Crystal & Symmetry & System & Functional & Result & lab value \\
\hline
Dy-Mg-Cu compound DyMgCu4 & F-43m & - & PBEsol, quasi-harmonic to first order, at constant pressure, with the electrons' part, if any & heat capacity at constant pressure at 300 K by PBEsol 147.6 J/(mol K) & - \\
NaNiInF6 (sodium nickel indium fluoride) & P312 & - & r2SCAN+U, quasi-harmonic to first order, at constant pressure, with the electrons' part, if any & heat capacity at constant pressure at 300 K by r2SCAN+U 196.2 J/(mol K) & - \\
ordered AlSb0.5As0.5 & P-4m2 & - & PET-OMAD-S (machine-learned potential) & mean linear thermal expansion coefficient at 300 K 3.452 10⁻⁶/K; mean Grüneisen parameter at 300 K 0.414; heat capacity at constant pressure at 300 K 45.06 J/(mol K); entropy at 298.15 K 61.20 J/(mol K) & - \\
Li5GaSe4 & I-42m & - & a learned potential, harmonic, on a structure that the potential relaxed and DFT didn't & ratio of the lowest phonon gap's upper edge to its lower (1 if there is no gap) by a learned potential 1.09; zero-point energy by a learned potential 43.5 meV per atom; vibrational entropy at 298 K by a learned potential 278 J/(mol K) & - \\
ordered Ta0.5Nb0.5Ir3 & Fm-3m & - & PET-OMAD-S (machine-learned potential) & mean linear thermal expansion coefficient at 300 K 6.034 10⁻⁶/K; mean Grüneisen parameter at 300 K 2.099; heat capacity at constant pressure at 300 K 96.44 J/(mol K); entropy at 298.15 K 136.52 J/(mol K) & - \\
zircon-type ScAsO4 & - & - & GGA-PBEsol & lowest optical phonon at the zone centre (negative if imaginary) 82.72 cm⁻¹; mean linear thermal expansion coefficient at 300 K 4.619 10⁻⁶/K; mean Grüneisen parameter at 300 K 0.805; heat capacity at constant pressure at 300 K 109.80 J/(mol K); entropy at 298.15 K 105.96 J/(mol K) & - \\
LiVN2 (lithium vanadium nitride) & Pna21 & - & r2SCAN, harmonic, at constant volume & harmonic heat capacity at 298 K by r2SCAN 69.6 J/(mol K) & - \\
ordered Mg0.75Zn0.25O & Cm & - & PET-OMAD-S (machine-learned potential) & mean linear thermal expansion coefficient at 300 K 3.522 10⁻⁶/K; mean Grüneisen parameter at 300 K 0.482; heat capacity at constant pressure at 300 K 37.82 J/(mol K); entropy at 298.15 K 34.76 J/(mol K) & - \\
AcAlCl6 (actinium aluminum chloride) & C2 & - & PET-MAD, harmonic, on a structure that the potential relaxed and DFT didn't & ratio of the lowest phonon gap's upper edge to its lower (1 if there is no gap) by a learned potential 1.38; zero-point energy by a learned potential 31.7 meV per atom; vibrational entropy at 298 K by a learned potential 307.2 J/(mol K) & - \\
orthorhombic perovskite HfSrO3 & Pnma & element: Sr & PBEsol, harmonic, at constant volume & harmonic heat capacity at 298 K by PBEsol 102.5 J/(mol K) & heat capacity = 103.9 J/(mol K) (300 K) \\
ZrScCo4Si4 (zirconium scandium cobalt silicide) & Cmmm & - & PET-OMAD-S (machine-learned potential) & mean linear thermal expansion coefficient at 300 K 8.056 10⁻⁶/K; mean Grüneisen parameter at 300 K 1.565; heat capacity at constant pressure at 300 K 214.1 J/(mol K); entropy at 298.15 K 219.4 J/(mol K) & - \\
CrNa2H2F8 & C2/m & - & harmonic phonons (r2SCAN+U, with PBEsol+U's Born charges) & vibrational entropy at 298 K by r2SCAN+U 285 J/(mol K); lowest phonon among the waves that double the cell (negative if imaginary) by r2SCAN+U 65 cm⁻¹; ratio of the lowest phonon gap's upper edge to its lower (1 if there is no gap) by r2SCAN+U 1.13; highest phonon at Γ without the LO shift by r2SCAN+U 3202 cm⁻¹; most imaginary phonon (negative, or 0 if there is none) by r2SCAN+U 0 cm⁻¹; lowest optical phonon at Γ (negative if imaginary) by r2SCAN+U 83 cm⁻¹ & - \\